Calculated properties

CdIn3SbTe4 in Pa-3 by r²SCAN+rVV10 → crystal density 5.96 g/cm^3, E_compound − E_competing phases 38 meV per atom, cohesive energy (E_coh) 2.83 eV atom⁻¹
CaLa2Te4 in I-42d by r2SCAN → crystal density 6.02 g/cm^3, E_compound − E_competing phases 29 meV per atom, cohesive energy (E_coh) 4.59 eV atom⁻¹
Cu32N in Pm-3m, no spin by r2SCAN → crystal density 9.05 g/cm^3, cohesive energy (E_coh) 3.86 eV atom⁻¹, DOS(EF) 0.294 per eV per atom
a-Si0.78Al0.22O0.55N0.89 by r²SCAN+rVV10 (remark: a learned potential made the glass) → mass per unit volume 2.919 g/cm^3, E 184.942 GPa, cation coordination number (mean) 4.045, average bond distance 1.742 angstrom, per-atom formation energy -1.740 eV atom⁻¹